PtIn$_{3}$ [#63] / DFT-r2SCAN / energy above hull 51 meV/atom / cohesive energy 3.63 eV/atom / states at Fermi level 0.24 per eV per atom / unenhanced Sommerfeld coefficient 2.28 mJ/(mol K²) / density 10.39 g/cm³ / formation energy with spin-orbit coupling -0.395 eV/atom
Zr$_{4}$CuGa [#124] / DFT-r2SCAN / energy above hull 30 meV/atom / cohesive energy 5.21 eV/atom / states at Fermi level 0.98 per eV per atom / unenhanced Sommerfeld coefficient 13.86 mJ/(mol K²) / density 6.96 g/cm³
Ru5Al6Ge [Immm] / DFT-r2SCAN / energy above hull 62 meV/atom / cohesive energy 5.38 eV/atom / states at Fermi level 0.19 per eV per atom / unenhanced Sommerfeld coefficient 5.3 mJ/(mol K²) / density 7.57 g/cm³
Mg2Ir2Ga [Immm] / DFT-r2SCAN / energy above hull 36 meV/atom / cohesive energy 4.59 eV/atom / states at Fermi level 0.33 per eV per atom / unenhanced Sommerfeld coefficient 3.85 mJ/(mol K²) / density 9.90 g/cm³ / formation energy with spin-orbit coupling -0.473 eV/atom
Y$_{4}$InN$_{2}$S [#187] / DFT-r2SCAN / energy above hull 63 meV/atom / cohesive energy 5.57 eV/atom / states at Fermi level 0.41 per eV per atom / unenhanced Sommerfeld coefficient 7.84 mJ/(mol K²) / density 5.62 g/cm³
MoNi$_{2}$Si$_{2}$ [#127] / DFT-r2SCAN / energy above hull 86 meV/atom / cohesive energy 5.28 eV/atom / states at Fermi level 0.13 per eV per atom / unenhanced Sommerfeld coefficient 1.50 mJ/(mol K²) / density 7.56 g/cm³
MgCuAuAl [#216] / DFT-r2SCAN / energy above hull 89 meV/atom / cohesive energy 3.50 eV/atom / states at Fermi level 0.23 per eV per atom / unenhanced Sommerfeld coefficient 2.20 mJ/(mol K²) / density 8.49 g/cm³ / formation energy with spin-orbit coupling -0.364 eV/atom
TiTa$_{2}$Sn [#123] / DFT-r2SCAN / energy above hull 70 meV/atom / cohesive energy 6.11 eV/atom / states at Fermi level 0.72 per eV per atom / unenhanced Sommerfeld coefficient 6.80 mJ/(mol K²) / density 12.01 g/cm³ / formation energy with spin-orbit coupling -0.143 eV/atom
Ni$_{3}$Co$_{2}$Sb(PO$_{4}$)$_{6}$ [#1] / r²SCAN+U / energy above hull 110 meV/atom / states at Fermi level 0.12 per eV per atom / unenhanced Sommerfeld coefficient 10.1 mJ/(mol K²) / density 3.79 g/cm³ / formation energy with spin-orbit coupling -1.900 eV/atom
Ni$_{12}$GeSb$_{3}$ [#123] / DFT-r2SCAN / energy above hull 35 meV/atom / cohesive energy 4.33 eV/atom / states at Fermi level 0.77 per eV per atom / unenhanced Sommerfeld coefficient 29.1 mJ/(mol K²) / density 9.73 g/cm³ / formation energy with spin-orbit coupling -0.119 eV/atom
Ti3CuO [Cmcm] / DFT-r2SCAN / energy above hull 27 meV/atom / cohesive energy 5.41 eV/atom / states at Fermi level 0.74 per eV per atom / unenhanced Sommerfeld coefficient 8.75 mJ/(mol K²) / density 5.71 g/cm³
Sc$_{2}$ZrGa [#123] / DFT-r2SCAN / energy above hull 75 meV/atom / cohesive energy 4.48 eV/atom / states at Fermi level 0.84 per eV per atom / unenhanced Sommerfeld coefficient 7.88 mJ/(mol K²) / density 4.88 g/cm³
BaCaPt$_{2}$Sn$_{4}$ [#38] / DFT-r2SCAN / energy above hull 78 meV/atom / cohesive energy 4.32 eV/atom / states at Fermi level 0.34 per eV per atom / unenhanced Sommerfeld coefficient 6.40 mJ/(mol K²) / density 8.48 g/cm³ / formation energy with spin-orbit coupling -0.741 eV/atom
Mg$_{2}$Ag$_{5}$Al$_{5}$ [#47] / DFT-r2SCAN / energy above hull 103 meV/atom / cohesive energy 2.99 eV/atom / states at Fermi level 0.29 per eV per atom / unenhanced Sommerfeld coefficient 8.2 mJ/(mol K²) / density 5.47 g/cm³
VFePt2 [P4/mmm] / DFT-r2SCAN / energy above hull 59 meV/atom / cohesive energy 5.67 eV/atom / states at Fermi level 0.56 per eV per atom / unenhanced Sommerfeld coefficient 5.32 mJ/(mol K²) / density 14.79 g/cm³ / formation energy with spin-orbit coupling -0.484 eV/atom
Na$_{3}$Mn$_{2}$InSe$_{6}$ [#12] / DFT-r2SCAN / energy above hull 17 meV/atom / cohesive energy 3.26 eV/atom / states at Fermi level 0.39 per eV per atom / unenhanced Sommerfeld coefficient 11.0 mJ/(mol K²) / density 4.75 g/cm³
Zr$_{2}$Ni$_{2}$Ge [#127] / DFT-r2SCAN / energy above hull 127 meV/atom / cohesive energy 5.48 eV/atom / states at Fermi level 0.45 per eV per atom / unenhanced Sommerfeld coefficient 5.35 mJ/(mol K²) / density 7.76 g/cm³
V$_{5}$Sb$_{4}$ [#87] / DFT-r2SCAN / energy above hull 65 meV/atom / cohesive energy 3.94 eV/atom / states at Fermi level 0.31 per eV per atom / unenhanced Sommerfeld coefficient 6.48 mJ/(mol K²) / density 6.68 g/cm³ / formation energy with spin-orbit coupling -0.209 eV/atom
La$_{2}$AuZn [#51] / DFT-r2SCAN / energy above hull 24 meV/atom / cohesive energy 3.78 eV/atom / states at Fermi level 0.78 per eV per atom / unenhanced Sommerfeld coefficient 7.36 mJ/(mol K²) / density 8.41 g/cm³ / formation energy with spin-orbit coupling -0.600 eV/atom
CaLaNi$_{2}$Pt$_{6}$B$_{2}$ [#65] / DFT-r2SCAN / energy above hull 40 meV/atom / cohesive energy 5.89 eV/atom / states at Fermi level 0.46 per eV per atom / unenhanced Sommerfeld coefficient 13.0 mJ/(mol K²) / density 13.28 g/cm³ / formation energy with spin-orbit coupling -0.721 eV/atom
Pd$_{5}$AgZn$_{6}$ [#65] / DFT-r2SCAN / energy above hull 17 meV/atom / cohesive energy 3.18 eV/atom / states at Fermi level 0.24 per eV per atom / unenhanced Sommerfeld coefficient 6.7 mJ/(mol K²) / density 10.07 g/cm³
Mg$_{2}$Zn$_{11}$ [#200] / DFT-r2SCAN / energy above hull 0.0 meV/atom / cohesive energy 1.59 eV/atom / states at Fermi level 0.20 per eV per atom / unenhanced Sommerfeld coefficient 6.2 mJ/(mol K²) / density 6.46 g/cm³
ThGeS [#139] / DFT-r2SCAN / energy above hull 0.0 meV/atom / cohesive energy 5.84 eV/atom / states at Fermi level 0.22 per eV per atom / unenhanced Sommerfeld coefficient 1.53 mJ/(mol K²) / density 8.28 g/cm³ / formation energy with spin-orbit coupling -1.583 eV/atom [measured: ThGeS (tetragonal, P4/nmm): density = 8.32 g/cm³ (powder, directly measured density)]
La2Co15Al2 [R-3m] / DFT-r2SCAN / energy above hull 74 meV/atom / cohesive energy 4.58 eV/atom / states at Fermi level 0.66 per eV per atom / unenhanced Sommerfeld coefficient 29.6 mJ/(mol K²) / density 7.93 g/cm³